First-principles data

rev-vdW-DF2 predicts that Cu2NCl [P-6m2, hexagonal] has a unit cell volume of 189.9 Å³ and a number of formula units Z of 3.